1. Sc4Mg2Zr [Cmmm]: r2SCAN width of hyperbolic range 0.00 eV, mean interband ε2 from 800 to 2500 nm 47
2. Ca2MgPt2 [Immm]: r2SCAN width of hyperbolic range 0.00 eV, mean interband ε2 from 800 to 2500 nm 18
3. MnFeZn2 [Cmmm]: r2SCAN width of hyperbolic range 0.00 eV, mean interband ε2 from 800 to 2500 nm 26
4. La4Ni2Ru [I-42d]: r2SCAN width of hyperbolic range 0.00 eV, mean interband ε2 from 800 to 2500 nm 46